## Al0.125Ga0.875As/In0.6875Ga0.3125As0.5P0.5 heterojunction grown on GaAs(001)
HSE06 + SOC results
electron barrier from the first layer into the second: -0.346 eV
hole barrier from the first layer into the second: -0.0306 eV
calculated first layer's gap: 1.44 eV
calculated second layer's gap: 1.06 eV

## β-AlGaO3/β-Al1.25Ga0.75O3 heterojunction grown on β-AlIn0.25Ga0.75O3(001)
a dielectric-dependent hybrid + SOC results
electron barrier from the first layer into the second: 0.195 eV
calculated first layer's gap: 6.11 eV
calculated second layer's gap: 6.40 eV

## Si0.71875Ge0.21875Sn0.0625/Ge heterojunction grown on Ge(001)
HSE06 + SOC results
electron barrier from the first layer into the second: 0.447 eV
hole barrier from the first layer into the second: -0.374 eV
calculated first layer's gap: 0.643 eV
calculated second layer's gap: 0.716 eV

## In0.4375Ga0.5625As0.3125P0.6875/In0.4375Ga0.5625P heterojunction grown on GaAs(001)
HSE06 + SOC results
electron barrier from the first layer into the second: 0.157 eV
hole barrier from the first layer into the second: 0.233 eV
calculated first layer's gap: 1.57 eV
calculated second layer's gap: 1.95 eV

## In0.375Ga0.625As/InAs heterojunction grown on In0.6875Al0.3125As(001)
HSE06 + SOC results
electron barrier from the first layer into the second: -0.139 eV
hole barrier from the first layer into the second: 0.010 eV
calculated first layer's gap: 0.447 eV
calculated second layer's gap: 0.318 eV

## AlAs0.0625P0.9375/Al0.75Ga0.25As0.0625P0.9375 heterojunction grown on GaAs(110)
HSE06 + SOC results
electron barrier from the first layer into the second: 0.128 eV
hole barrier from the first layer into the second: -0.143 eV
calculated first layer's gap: 2.02 eV
calculated second layer's gap: 2.00 eV

## CdS/MgSe heterojunction grown on InP(001)
HSE06 + SOC results
electron barrier from the first layer into the second: 1.232 eV
hole barrier from the first layer into the second: 0.200 eV
calculated first layer's gap: 2.092 eV
calculated second layer's gap: 3.524 eV

## Hg0.25Cd0.75Te/CdSe0.375Te0.625 on CdTe(001)
HSE06 + SOC results
electron barrier from the first layer into the second: 0.028 eV
hole barrier from the first layer into the second: 0.228 eV
calculated first layer's gap: 0.805 eV
calculated second layer's gap: 1.061 eV

## In0.6875Al0.0625Ga0.25P/GaAs heterojunction grown on GaAs(001)
HSE06 + SOC results
electron barrier from the first layer into the second: -0.053 eV
hole barrier from the first layer into the second: -0.421 eV
calculated first layer's gap: 1.779 eV
calculated second layer's gap: 1.304 eV

## In0.25Al0.375Ga0.375As/In0.4375Ga0.5625As0.5625P0.4375 heterojunction grown on InP(001)
HSE06 + SOC results
electron barrier from the first layer into the second: -0.204 eV
hole barrier from the first layer into the second: -0.0379 eV
calculated first layer's gap: 1.19 eV
calculated second layer's gap: 0.944 eV

## GaAs0.9375P0.0625/In0.75Ga0.25P heterojunction grown on GaAs(001)
HSE06 + SOC results
electron barrier from the first layer into the second: -0.084 eV
hole barrier from the first layer into the second: 0.345 eV
calculated first layer's gap: 1.354 eV
calculated second layer's gap: 1.615 eV

## In0.8125Ga0.1875As0.9375P0.0625/In0.6875Ga0.3125As0.5P0.5 heterojunction grown on InP(001)
HSE06 + SOC results
electron barrier from the first layer into the second: 0.248 eV
hole barrier from the first layer into the second: 0.222 eV
calculated first layer's gap: 0.475 eV
calculated second layer's gap: 0.945 eV

## AlP/Al0.0625Ga0.9375P on AlP(001)
HSE06 + SOC results
electron barrier from the first layer into the second: 0.507 eV
hole barrier from the first layer into the second: -0.593 eV
calculated first layer's gap: 2.250 eV
calculated second layer's gap: 2.164 eV

## Ge/Si0.90625Sn0.09375 heterojunction grown on Ge(001)
HSE06 + SOC results
electron barrier from the first layer into the second: -0.581 eV
calculated first layer's gap: 0.716 eV

## In0.125Al0.875As0.9375P0.0625/GaAs heterojunction grown on GaAs(001)
HSE06 + SOC results
electron barrier from the first layer into the second: -0.109 eV
hole barrier from the first layer into the second: -0.468 eV
calculated first layer's gap: 1.881 eV
calculated second layer's gap: 1.304 eV

## YLuO3/PbZr0.75Sn0.25O3 heterojunction grown on YLuO3(001)
a dielectric-dependent hybrid + SOC results
remark: this method failed a lab check: barrier for electrons
electron barrier from the first layer into the second: -2.601 eV